Computed values

Mn4Pd7Pt (P-1); DFT-r2SCAN; volume 14.9 Å³/atom
BaGdF5 (barium gadolinium fluoride) (#15); DFT-r2SCAN (remark: without LO-TO splitting); top optical phonon 445 cm-1
BiErTl2S4 (#10); r²SCAN+rVV10; nearest neighbours (Er–S) 2.73 Å; nearest neighbours (Bi–S) 2.81 Å; nearest neighbours (Tl–S) 3.15 Å
C6H6Cl5NZr (#14); r²SCAN+rVV10; energy above hull 182 meV/atom; cohesive energy 4.74 eV/atom; density 2.10 g/cm³
Na3Li2IrO6 (C2/m); DFT-r2SCAN; nearest neighbours (Ir–O) 1.90 Å; nearest neighbours (Li–O) 2.12 Å; nearest neighbours (Na–O) 2.27 Å
Ti2HfSr4O10 (#4); DFT-HSE06; calculated band gap 4.01 eV
Ru6WNbSi4 (#139), at 4 GPa; DFT-PBEsol; lattice constant a 4.060 Å; lattice constant c 18.89 Å; density 10.62 g/cm³; mean distance to the nearest neighbour 2.510 Å; shortest distance from W to its first shell of neighbours 2.749 Å; longest distance from W to its first shell of neighbours 3.236 Å
Cu2Y2Ca (#127); DFT-r2SCAN; volume 24.3 Å³/atom
Rb2MnTe2 (Ibam); r²SCAN+rVV10; mean phonon frequency (Rb) 69 cm-1; mean phonon frequency (Mn) 154 cm-1; mean phonon frequency (Te) 84 cm-1
BeZrTe (P-3m1); DFT-r2SCAN; energy of formation -0.52 eV/atom
VOF2 (vanadium oxydifluoride) (#15); DFT-PBEsol; density of states within about 0.4 eV of the Fermi level 0.425 states/eV per atom; spin polarisation near the Fermi level 92.19 %; largest spin moment on one atom 1.025 μB
ZrYbAs2 (#166); DFT-r2SCAN; plasma frequency 2.10 eV; rms Fermi velocity 3.25 ×10⁵ m/s; resistivity times mean free path 38.3 ×10⁻¹⁶ Ω m²; lowest plasma frequency 2.07 eV; highest plasma frequency 2.15 eV; resistivity times mean free path along best axis 37.2 ×10⁻¹⁶ Ω m²
In2SrBa2As4 (#12), electron carriers; HSE06+SOC; highest power factor over relaxation time (with a coefficient of at least 100 microvolt per K, 300 K) 9.6 ×10¹⁰ W/(m K² s)
BiF5 (bismuth pentafluoride) (#87), tin replacing bismuth; DFT-HSE06; transition level above valence band (+1/0) 1.81 eV; transition level below conduction band (+1/0) 2.30 eV; transition level above valence band (0/-1) 1.98 eV; transition level below conduction band (0/-1) 2.14 eV
monoclinic hafnium oxide, calcium replacing hafnium; PBE0 (remark: the host may rearrange around Ca_Hf(0)); transition level above valence band (0/-2) 1.60 eV
GaV6Sb (#200); r²SCAN+SOC; spin magnetisation 0.12 T